DFT results

## amorphous SiN₁.₃₃₃, Znᵢ center, site-to-site average
HSE06 results
remark: this method failed its lab check in oxides; a learned potential made the glass
effective correlation energy U for charge state +1: -0.14 eV